First-principles data

Compound	Symmetry	Case	Method	Remark	Result
C₆H₁₂K₂MnN₈O₁₆	P1̄	-	r2SCAN+U+rVV10 shifted to the HSE06 gap	-	RI (long-wavelength limit) 1.81; electronic contribution to the dielectric constant 3.27; index of refraction at 589 nm 1.93; birefringence in the long-wavelength limit 0.577; birefringence Δn at 589 nm 0.787; photon energy at which the direct absorption coefficient reaches 1 μm⁻¹ 2.45 eV
CuLuB₅O₁₀	Ibam	-	DFT-HSE06	-	largest magnitude of the magnetisation integrated over one Cu-centred atomic sphere 0.78 μ_B
Ba2PrRuO6	P4/mmm	+1.5% uniaxial strain along [100]	DFT-PBEsol	doubtful: the run may have ended in a false, metastable or unconverged electronic or spin state	net spin moment 0.13 μB per atom
AgHgF3	R3c	-	DFT-r2SCAN	-	E above hull 36 meV atom⁻¹; cohesive energy Ec 2.59 eV per atom; calculated density 8.34 g/cc; formation energy with SOC -1.384 eV per atom
C₁₉H₁₆BrNO	P2₁	-	r2SCAN+rVV10	-	E above hull 218 meV atom⁻¹; cohesive energy Ec 5.12 eV per atom; calculated density 1.60 g/cc
Pd₂TiZr₂Si₃	Cmc2₁	-	r2SCAN+rVV10	-	enthalpy of formation -0.94 eV per atom
LiTlBr4	I-4	-	r2SCAN+rVV10	-	minimum Li–Br interatomic distance 2.50 Å; minimum Tl–Br interatomic distance 2.60 Å
Ti₈ON₄	R3̄m	-	DFT-r2SCAN	-	mean atomic volume 11.5 Å3/atom
NiSb₂F₈	C2/c	-	r2SCAN+U	-	main component Vzz of the EFG tensor at Ni -1.92 ×10²¹ V/m²; EFG asymmetry parameter η at the Ni site 0.11; magnitude of e²qQ/h at the Ni site 7.52 MHz; maximum nickel nuclear quadrupole resonance (NQR) frequency 3.77 MHz; main component Vzz of the EFG tensor at Sb -36.4 ×10²¹ V/m²; EFG asymmetry parameter η at the Sb site 0.06
Ti5Hg2C3	R-3m	(01-18) surface	DFT-r2SCAN	-	specific surface energy 1.94 J/m^2
Bi₅InSr₂	I4/mmm	-	r2SCAN+rVV10	-	magnitude of e²qQ/h at the In site 81.0 MHz; maximum indium nuclear quadrupole resonance (NQR) frequency 13.5 MHz
Be₅Rh₃	Cmmm	-	DFT-r2SCAN	-	free-carrier plasma frequency 4.66 eV; root-mean-square Fermi velocity 8.20 ×10⁵ m/s; product of resistivity and mean free path 19.4 ×10⁻¹⁶ Ω m²; minimum unscreened plasma frequency 3.78 eV; ħω_p (max) 5.99 eV; resistivity–mean free path product along the best axis 12.8 ×10⁻¹⁶ Ω m²
Mn₂TiB₄	Immm	-	r2SCAN, for its lowest face	-	surface formation energy per unit area 2.20 J/m^2; WF 3.70 eV
NiCuO₂	P6₃/mmc	-	r2SCAN+U	-	minimum Cu–O interatomic distance 1.79 Å; minimum Ni–O interatomic distance 1.99 Å
PaYLiSe₄	Imma	-	r2SCAN+rVV10	-	net spin moment 0.00 μB per atom
CaGa2Se4	Fddd	Ca vacancy, site 8b at 0.12 0.12 0.62	DFT-HSE06	-	(2+/0) transition level above the valence band 0.65 eV; (2+/0) transition level below the conduction band 2.38 eV; (0/2-) transition level above the valence band 0.82 eV; (0/2-) transition level below the conduction band 2.22 eV
Ir₆TaHf	Fm3̄m	-	RPA@r2SCAN	-	enthalpy of formation -0.81 eV per atom
MoMgF₅	P2₁/c	-	r2SCAN+U	-	magnetic moment at the Mo site 1.68 μ_B
Ni₂Mn	Pnma	-	DFT-r2SCAN	-	calculated E_gap 0.00 eV
VNb₃Mn₂O₁₂	Pc	-	r2SCAN+U	-	mean atomic volume 11.4 Å3/atom
InZnNiTi	F4̄3m	-	DFT-r2SCAN	-	bulk modulus B 134 GPa
Y5Tl3	P63/mcm	-	DFT-r2SCAN	-	calculated band gap in the presence of spin-orbit coupling 0.00 eV
Cu₂AgPS₄	I4̄2m	S vacancy	r2SCAN with HSE06 band edges	-	ZPL (h⁺ capture at q = -2) 1.86 eV; Franck–Condon shift for hole capture at charge -2 0.36 eV; average vibrational quantum for hole capture by a center of charge -2 17 meV; classical activation energy for non-radiative capture of a hole by the defect with charge -2 1.59 eV; emission peak energy for radiative hole capture in charge state -2 1.50 eV; PL FWHM (300 K, hole capture, initial charge -2) 0.33 eV
TiBi₂O₅	Cmc2₁	electrons	r2SCAN + SOC	-	S (300 K, doping 1e+18 cm⁻³) -453 uV/K; S (300 K, doping 1e+19 cm⁻³) -260 uV/K; S (300 K, doping 1e+20 cm⁻³) -102 uV/K; S (300 K, doping 1e+21 cm⁻³) -19 uV/K
Ta2AlC MAX phase	P63/mmc	-	DFT-r2SCAN	-	temperature derivative of thermal pressure in the a direction at room temperature 3.7 MPa/K; compressive thermal stress along b per unit temperature rise in a fixed cell at room temperature 3.7 MPa/K; c-axis thermal pressure coefficient at room temperature 3.6 MPa/K
indium beta-alumina (Al₁₁InO₁₇)	-	holes	r2SCAN + SOC	-	(PF/τ)_max (300 K) 9.5 ×10¹⁰ W/(m K² s); (PF/τ)_max (600 K) 12 ×10¹⁰ W/(m K² s); (PF/τ)_max (900 K) 12 ×10¹⁰ W/(m K² s)
AgRhO3	R-3	-	DFT-r2SCAN	-	mean atomic volume 12.2 Å3/atom
Zr₁₁Lu₁₂PO₄₁N(100) surface	Cm	-	DFT-r2SCAN	perhaps lowered by a distortion	specific surface energy 1.45 J/m^2
Ti3Pt4	R-3	-	DFT-r2SCAN	-	enthalpy of formation -0.96 eV per atom
Ga₁₀PdSr₂	I4/mmm	-	DFT-r2SCAN	-	orbital-resolved DOS at EF for Sr 4d (eV⁻¹ per Sr atom) 0.27; orbital-resolved DOS at EF for Pd 4d (eV⁻¹ per Pd atom) 0.11; orbital-resolved DOS at EF for Ga 4s (eV⁻¹ per Ga atom) 0.049; orbital-resolved DOS at EF for Ga 4p (eV⁻¹ per Ga atom) 0.24
Sn₃AlPt₂Ca₂	Cm	-	DFT-r2SCAN	-	5d-projected electron count per Pt site in the occupied bands 9.1; occupied Pt 5d band center relative to the Fermi level -3.96 eV; 3p-projected electron count per Al site in the occupied bands 2.4; occupied Al 3p band center relative to the Fermi level -3.47 eV; 5s-projected electron count per Sn site in the occupied bands 1.5; occupied Sn 5s band center relative to the Fermi level -7.79 eV
GaZr	I4₁/amd	-	DFT-r2SCAN	-	bulk modulus B 123 GPa